Formula & Symmetry & System & Theory & Result \\
\hline
AcC2 & I4/mmm & - & r2SCAN & number of 6d electrons per actinium atom in filled states 1.7; centre of gravity of the occupied Ac 6d states with respect to the Fermi energy -3.84 eV; number of 5f electrons per actinium atom in filled states 0.3; centre of gravity of the occupied Ac 5f states with respect to the Fermi energy -3.84 eV; number of 2p electrons per carbon atom in filled states 3.0; centre of gravity of the occupied C 2p states with respect to the Fermi energy -4.64 eV \\
SrBiO3 & C2/c & Pb substituting for Bi (site 2 of 2), 1 in 8 & AK13 & calculated maximum gap around the Fermi energy 0.362 eV; calculated electronic gap between occupied and empty levels 0.000 eV \\
Pm-3m LaSn3(111) on Pm-3m MgPd(111) & - & - & r2SCAN+rVV10 & work per unit area to separate the interface into two free surfaces 2.21 J m⁻²; d_min (film–substrate) 2.62 Å; ΔΦ (LaSn₃ relative to MgPd) -0.731 eV \\
YMgIn₂ & #123 & - & r2SCAN & bulk modulus B0 59 GPa \\